Computed values

PET-OMat-S (machine-learned potential) gives Na₂TiCl₆ (sodium hexachlorotitanate) (P-3m1) (remark: doubtful: it relaxed to a cell whose proportions differ from the given one's by over 8%) a volume of the conventional unit cell of 272.4 Å³ and a number of formula units Z of 1. PBEsol gives HfTaC2 (P4/nmm) a volume of the conventional unit cell of 92.23 Å³ and a number of formula units Z of 2. MACE-MPA-0 (machine-learned potential) predicts that wolframite indium tantalate has a volume of the conventional unit cell of 150.5 Å³, a number of formula units Z of 2 and a volume per atom of 12.54 Å³. PBEsol predicts that A-type yttria has a volume of the conventional unit cell (Z = 1) of 66.25 Å³ and a volume per atom of 13.25 Å³. PBEsol gives ordered HfTa₀.₅Nb₀.₅C₂ (R-3m) a volume of the conventional unit cell (hexagonal axes, 24 atoms) of 277.0 Å³. r²SCAN predicts that CsOs₂As₂ (I4/mmm) has a volume of the conventional unit cell (Z = 2) of 240.8 Å³. r²SCAN predicts that Nb₁₅O₃₇ (C2/m) has a volume of the conventional unit cell of 1466 Å³ and a number of formula units Z of 2. PBEsol gives ordered In₀.₆Al₀.₄P (R3m) a volume of the conventional unit cell (hexagonal axes) of 700.3 Å³ and a number of atoms in the cell of 30. r²SCAN gives RuZn₂Ga (P2₁/m) a volume of the conventional unit cell (Z = 2) of 110.5 Å³. PET-MAD-S 1.6 (machine-learned potential) predicts that rock-salt titanium monocarbide has a volume of the conventional unit cell (8 atoms) of 82.01 Å³ and a volume per atom of 10.25 Å³. LDA predicts that Au6Ag (P4/mmm) has a volume of the conventional unit cell of 126.3 Å³ and a number of formula units Z of 1. PBE gives PtPdGe2 (Pmc21) a volume of the conventional unit cell (Z = 2) of 134.0 Å³. r²SCAN predicts that CaRh₆GeP₃ (P-6m2) has a volume of the conventional unit cell (Z = 1) of 158.7 Å³. LDA predicts that trigonal tellurium (P3₁21) has a volume of the conventional unit cell of 93.14 Å³, a number of atoms in the cell of 3 and a volume per atom of 31.05 Å³. PBEsol predicts that Sc₂AlN₃ (P-3m1) has a volume of the conventional unit cell (Z = 1) of 61.24 Å³. HSE06 predicts that RuCu₂Al (F-43m) has a volume of the conventional unit cell of 202.3 Å³ and a number of formula units Z of 4.